First-principles data

BiOSe (I4/mmm) / r²SCAN with spin–orbit coupling (remark: The undoped crystal's own electrons and holes change the coefficient by 10 μV/K or more up to 10¹⁹ per cm³ at 600 K and up to 10²⁰ at 900 K, and the second set's often at heavier doping and lower temperature too. Those values, of which some even have their sign reversed, hang on the gap, and on giving electrons and holes the same relaxation time. r2SCAN usually makes a gap too narrow. HSE06 gives these bands a gap of 0.86 eV) / undoped conductivity over relaxation time (300 K) 0.00042 ×10¹⁸ per Ω m s / undoped conductivity over relaxation time (600 K) 0.17 ×10¹⁸ per Ω m s / undoped conductivity over relaxation time (900 K) 1.5 ×10¹⁸ per Ω m s
Pd12FeMg3 (P4/mmm) / DFT (r2SCAN) / magnetic moment 0.3 μB per atom